Calculated properties

## GaCuPtMn (F-43m)
r²SCAN results
3d orbital population per Mn atom (occupied states): 5.5
centre of gravity of the occupied Mn 3d states with respect to the Fermi energy: -3.15 eV
5d orbital population per Pt atom (occupied states): 9.1
centre of gravity of the occupied Pt 5d states with respect to the Fermi energy: -4.01 eV
3d orbital population per Cu atom (occupied states): 9.7
centre of gravity of the occupied Cu 3d states with respect to the Fermi energy: -3.32 eV

## VCrO3 (P1)
r²SCAN+U results
3d orbital population per Cr atom (occupied states): 4.1
DOS-weighted average of E − E_VBM over occupied Cr 3d states: -3.32 eV
3d orbital population per V atom (occupied states): 3.1
DOS-weighted average of E − E_VBM over occupied V 3d states: -2.63 eV
2p orbital population per O atom (occupied states): 5.0
DOS-weighted average of E − E_VBM over occupied O 2p states: -4.79 eV